{"compound": "cubic FeNiGa", "space_group": "#216", "method": "r2SCAN meta-GGA", "magnetic moment [μB/formula unit]": 3.0}
{"compound": "Li2CoGa", "space_group": "I-4m2", "method": "r2SCAN meta-GGA", "total spin moment [μB/formula unit]": 0.00}
{"compound": "trigonal SrMgBiH", "space_group": "#156", "method": "DFT (PBEsol)", "net magnetisation per formula unit [μB]": 0.00}
{"compound": "tetragonal BaYPt", "space_group": "#129", "method": "r2SCAN meta-GGA", "total spin moment [μB per formula unit]": 0.14}
{"compound": "tetragonal Fe₇Pd₉", "space_group": "#139", "method": "HISS", "remark": "not the ground state", "magnetic moment per formula unit [μB]": 3.96}
{"compound": "rhombohedral YTiO₃", "space_group": "#148", "method": "r2SCAN+U", "net magnetic moment [μB per formula unit]": 0.00}
{"compound": "hexagonal Pr(SeH)Se", "space_group": "#176", "method": "r2SCAN meta-GGA", "remark": "4f moments left out", "total magnetic moment [μB per formula unit]": 0.00}
{"compound": "orthorhombic VO", "space_group": "#59", "method": "HSE06 hybrid DFT", "net magnetisation per formula unit [μB]": 0.00}